Formula  Space group  Theory  Result
SnAg2BaSe2S2  C2  r2SCAN+rVV10  electron density-of-states effective mass 0.30 m_e; effective DOS Nc (T = 300 K) 4.1e+18 cm^-3; gap to the next-higher conduction band 1.44 eV; hole effective mass mh* 0.42 m_e; density of states effective mass of holes 0.44 m_e; effective density of states in the valence band at 300 K 7.3e+18 cm^-3
CrSr2O4Cl  Pbcm  r2SCAN+U  electron density-of-states effective mass 4.2 m_e; effective DOS Nc (T = 300 K) 2.2e+20 cm^-3; energy of the next same-spin conduction band above the lowest conduction band 0.01 eV; energy separation to the opposite-spin conduction band minimum 0.87 eV; hole effective mass mh* 21 m_e; density of states effective mass of holes 11 m_e
V2Tl4O7  P-3m1  DFT (r2SCAN)  electron density-of-states effective mass 3.7 m_e; effective DOS Nc (T = 300 K) 1.8e+20 cm^-3; gap to the next-higher conduction band 0.00 eV; hole effective mass mh* 0.70 m_e; density of states effective mass of holes 0.71 m_e; effective density of states in the valence band at 300 K 1.5e+19 cm^-3
Nb3Sc11O24  P1  DFT (r2SCAN)  electron density-of-states effective mass 7.2 m_e; effective DOS Nc (T = 300 K) 4.9e+20 cm^-3; gap to the next-higher conduction band 0.04 eV; hole effective mass mh* 12 m_e; density of states effective mass of holes 8.3 m_e; effective density of states in the valence band at 300 K 6e+20 cm^-3
InBa2O3Br  P4/nmm  DFT (r2SCAN)  electron density-of-states effective mass 0.38 m_e; effective DOS Nc (T = 300 K) 6e+18 cm^-3; gap to the next-higher conduction band 0.15 eV; hole effective mass mh* 0.95 m_e; density of states effective mass of holes 2.2 m_e; effective density of states in the valence band at 300 K 8.4e+19 cm^-3
PbPrO2Cl  P21/m  DFT (r2SCAN)  electron density-of-states effective mass 1.4 m_e; effective DOS Nc (T = 300 K) 4.2e+19 cm^-3; gap to the next-higher conduction band 0.73 eV; hole effective mass mh* 2.2 m_e; density of states effective mass of holes 2.3 m_e; effective density of states in the valence band at 300 K 8.9e+19 cm^-3
C10H10O3  P-1  r2SCAN+rVV10  electron density-of-states effective mass 4.1 m_e; effective DOS Nc (T = 300 K) 2.1e+20 cm^-3; gap to the next-higher conduction band 0.07 eV; hole effective mass mh* 2.6 m_e; density of states effective mass of holes 4.4 m_e; effective density of states in the valence band at 300 K 2.3e+20 cm^-3
MgTi2P3O12  R-3c  r2SCAN+U  electron density-of-states effective mass 11 m_e; effective DOS Nc (T = 300 K) 9.2e+20 cm^-3; energy of the next same-spin conduction band above the lowest conduction band 0.00 eV; energy separation to the opposite-spin conduction band minimum 1.24 eV; hole effective mass mh* 6.2 m_e; density of states effective mass of holes 5.3 m_e
BaXe5F22As2  Fmmm  DFT (r2SCAN)  electron density-of-states effective mass 1.6 m_e; effective DOS Nc (T = 300 K) 4.9e+19 cm^-3; gap to the next-higher conduction band 0.24 eV; hole effective mass mh* 3.6 m_e; density of states effective mass of holes 4.7 m_e; effective density of states in the valence band at 300 K 2.6e+20 cm^-3
LiZrCO7P  P21  DFT (r2SCAN)  electron density-of-states effective mass 11 m_e; effective DOS Nc (T = 300 K) 9.6e+20 cm^-3; gap to the next-higher conduction band 0.00 eV; hole effective mass mh* 20 m_e; density of states effective mass of holes 13 m_e; effective density of states in the valence band at 300 K 1.2e+21 cm^-3
NiHgBaF6  P-31c  r2SCAN+U  electron density-of-states effective mass 0.54 m_e; effective DOS Nc (T = 300 K) 1e+19 cm^-3; energy of the next same-spin conduction band above the lowest conduction band 0.48 eV; energy separation to the opposite-spin conduction band minimum 0.04 eV; hole effective mass mh* 44 m_e; density of states effective mass of holes 31 m_e
BiSrO3  R3  DFT (r2SCAN)  electron density-of-states effective mass 6.3 m_e; effective DOS Nc (T = 300 K) 3.9e+20 cm^-3; gap to the next-higher conduction band 1.70 eV; hole effective mass mh* 14 m_e; density of states effective mass of holes 27 m_e; effective density of states in the valence band at 300 K 3.5e+21 cm^-3
ordered Mg0.5Cd0.5S  R-3m  DFT (r2SCAN)  electron density-of-states effective mass 0.67 m_e; effective DOS Nc (T = 300 K) 1.4e+19 cm^-3; gap to the next-higher conduction band 2.53 eV; hole effective mass mh* 1.2 m_e; density of states effective mass of holes 4.3 m_e; effective density of states in the valence band at 300 K 2.3e+20 cm^-3
V6SrO11  P21/m  r2SCAN+U  electron density-of-states effective mass 3.4 m_e; effective DOS Nc (T = 300 K) 1.6e+20 cm^-3; energy of the next same-spin conduction band above the lowest conduction band 0.00 eV; energy separation to the opposite-spin conduction band minimum 0.73 eV; hole effective mass mh* 4.4 m_e; density of states effective mass of holes 3.0 m_e
Mg9Si5  R-3c  DFT (r2SCAN)  electron density-of-states effective mass 1.0 m_e; effective DOS Nc (T = 300 K) 2.6e+19 cm^-3; gap to the next-higher conduction band 0.21 eV; hole effective mass mh* 0.27 m_e; density of states effective mass of holes 0.80 m_e; effective density of states in the valence band at 300 K 1.8e+19 cm^-3
Ca2TeF2  I4/mmm  DFT (r2SCAN)  electron density-of-states effective mass 2.8 m_e; effective DOS Nc (T = 300 K) 1.2e+20 cm^-3; gap to the next-higher conduction band 1.66 eV; hole effective mass mh* 0.53 m_e; density of states effective mass of holes 4.2 m_e; effective density of states in the valence band at 300 K 2.1e+20 cm^-3
SrO2  Immm  DFT (r2SCAN)  electron density-of-states effective mass 1.7 m_e; effective DOS Nc (T = 300 K) 5.4e+19 cm^-3; gap to the next-higher conduction band 4.01 eV; hole effective mass mh* 1.5 m_e; density of states effective mass of holes 3.2 m_e; effective density of states in the valence band at 300 K 1.4e+20 cm^-3
RhCrCs2S4  C2/c  r2SCAN+rVV10  electron density-of-states effective mass 9.7 m_e; effective DOS Nc (T = 300 K) 7.5e+20 cm^-3; energy of the next same-spin conduction band above the lowest conduction band 0.01 eV; hole effective mass mh* 4.0 m_e; density of states effective mass of holes 4.3 m_e; effective density of states in the valence band at 300 K 2.2e+20 cm^-3
Li2VC2O6  P21/c  r2SCAN+U  electron density-of-states effective mass 7.0 m_e; effective DOS Nc (T = 300 K) 4.6e+20 cm^-3; energy of the next same-spin conduction band above the lowest conduction band 0.22 eV; hole effective mass mh* 11 m_e; density of states effective mass of holes 15 m_e; effective density of states in the valence band at 300 K 1.4e+21 cm^-3
Ag2Rb3CsP2  Pm  r2SCAN+rVV10  electron density-of-states effective mass 0.45 m_e; effective DOS Nc (T = 300 K) 7.6e+18 cm^-3; gap to the next-higher conduction band 0.43 eV; hole effective mass mh* 2.8 m_e; density of states effective mass of holes 2.5 m_e; effective density of states in the valence band at 300 K 9.9e+19 cm^-3
InMnYSe3  Cmcm  r2SCAN+rVV10  electron density-of-states effective mass 4.1 m_e; effective DOS Nc (T = 300 K) 2.1e+20 cm^-3; energy of the next same-spin conduction band above the lowest conduction band 0.00 eV; hole effective mass mh* 0.95 m_e; density of states effective mass of holes 1.6 m_e; effective density of states in the valence band at 300 K 4.9e+19 cm^-3
Ni(NH3)4(NO2)2  C2/m  r2SCAN+U+rVV10  electron density-of-states effective mass 5.9 m_e; effective DOS Nc (T = 300 K) 3.6e+20 cm^-3; energy of the next same-spin conduction band above the lowest conduction band 0.10 eV; energy separation to the opposite-spin conduction band minimum 0.07 eV; hole effective mass mh* 5.8 m_e; density of states effective mass of holes 5.3 m_e
K2SeBr4  I4/mmm  r2SCAN+rVV10  electron density-of-states effective mass 2.7 m_e; effective DOS Nc (T = 300 K) 1.1e+20 cm^-3; gap to the next-higher conduction band 0.89 eV; hole effective mass mh* 5.9 m_e; density of states effective mass of holes 10 m_e; effective density of states in the valence band at 300 K 8.1e+20 cm^-3
Pu3Tl2LiO12  R-3m  DFT (r2SCAN)  electron density-of-states effective mass 3.6 m_e; effective DOS Nc (T = 300 K) 1.7e+20 cm^-3; energy of the next same-spin conduction band above the lowest conduction band 0.24 eV; energy separation to the opposite-spin conduction band minimum 0.08 eV; hole effective mass mh* 2.8 m_e; density of states effective mass of holes 1.8 m_e
C16H11Cl3O5  P-1  r2SCAN+rVV10  electron density-of-states effective mass 3.3 m_e; effective DOS Nc (T = 300 K) 1.5e+20 cm^-3; gap to the next-higher conduction band 0.16 eV; hole effective mass mh* 10 m_e; density of states effective mass of holes 7.8 m_e; effective density of states in the valence band at 300 K 5.5e+20 cm^-3
C10H12Cl4MnN2  P-1  r2SCAN+rVV10  electron density-of-states effective mass 8.4 m_e; effective DOS Nc (T = 300 K) 6.1e+20 cm^-3; energy of the next same-spin conduction band above the lowest conduction band 0.01 eV; energy separation to the opposite-spin conduction band minimum 0.00 eV; hole effective mass mh* 47 m_e; density of states effective mass of holes 8.7 m_e
SmPmRb2Te4  P2/m  r2SCAN+rVV10  electron density-of-states effective mass 1.2 m_e; effective DOS Nc (T = 300 K) 3.4e+19 cm^-3; gap to the next-higher conduction band 0.00 eV; hole effective mass mh* 0.54 m_e; density of states effective mass of holes 1.1 m_e; effective density of states in the valence band at 300 K 2.7e+19 cm^-3
CuSnP2O8  P21/m  DFT (r2SCAN)  electron density-of-states effective mass 18 m_e; effective DOS Nc (T = 300 K) 1.9e+21 cm^-3; energy of the next same-spin conduction band above the lowest conduction band 0.12 eV; hole effective mass mh* 20 m_e; density of states effective mass of holes 13 m_e; effective density of states in the valence band at 300 K 1.2e+21 cm^-3
HgCsAsSe3  P21/c  r2SCAN+rVV10  electron density-of-states effective mass 1.9 m_e; effective DOS Nc (T = 300 K) 6.5e+19 cm^-3; gap to the next-higher conduction band 0.00 eV; hole effective mass mh* 2.1 m_e; density of states effective mass of holes 3.8 m_e; effective density of states in the valence band at 300 K 1.8e+20 cm^-3
KCrP2Se2S5  C2  r2SCAN+rVV10  electron density-of-states effective mass 5.6 m_e; effective DOS Nc (T = 300 K) 3.3e+20 cm^-3; energy of the next same-spin conduction band above the lowest conduction band 0.07 eV; hole effective mass mh* 3.1 m_e; density of states effective mass of holes 3.3 m_e; effective density of states in the valence band at 300 K 1.5e+20 cm^-3
Gd6FeCl10  P-1  r2SCAN+rVV10  electron density-of-states effective mass 12 m_e; effective DOS Nc (T = 300 K) 1e+21 cm^-3; energy of the next same-spin conduction band above the lowest conduction band 0.00 eV; hole effective mass mh* 28 m_e; density of states effective mass of holes 12 m_e; effective density of states in the valence band at 300 K 1e+21 cm^-3
BeMgSi2As4  I-4  DFT (r2SCAN)  electron density-of-states effective mass 0.43 m_e; effective DOS Nc (T = 300 K) 7.1e+18 cm^-3; gap to the next-higher conduction band 0.50 eV; hole effective mass mh* 0.53 m_e; density of states effective mass of holes 1.7 m_e; effective density of states in the valence band at 300 K 5.7e+19 cm^-3